DFT results

Q: What does PBEsol give for a neutral Si monovacancy (site 1 of 9) in CSi9Sn2 [P3m1] (36-atom cell, from the pure elements) (remark: doubtful: a label or description may not fit the structure that was computed)?
A: The energy of formation is 0.69 eV.

Q: What does r²SCAN+rVV10 give for C5H8N4O6 [P-1]?
A: The energy offset between the first and second valence bands is 0.05 eV.

Task: estimate the r²SCAN+rVV10 result for Bi2Br2MgMnSe4 [C2/m].
Answer: ΔE_f -0.91 eV atom⁻¹

Q: What does r²SCAN give for GeSi5 [C222]?
A: The calculated bandgap is 0.67 eV.